Computed values

Crystal, Space group, Theory, Result
Sn2LaCa3, Pmc21, DFT-r2SCAN, magnetic moment 0.98 μB/formula unit
FeV11B8, P2/m, DFT-r2SCAN, total spin moment 1.89 μB per formula unit